First-principles data

According to DFT-r2SCAN, Li2Ge5 in P4/mbm has a cell volume V of 231.2 Å³ and a number of atoms in the cell of 14.
At the r²SCANh level, Ga31O45(BO3) in P1 shows a cell volume (80 atoms) of 742.4 Å³.
According to r²SCAN+rVV10, CsHfIO6 in P312 has a conventional cell volume (9 atoms) of 165.2 Å³ and a volume per atom of 18.36 Å³.
At the r²SCAN+rVV10 level, AgBTeSe in I212121 shows a unit cell volume of 339.4 Å³ and a number of formula units Z of 4.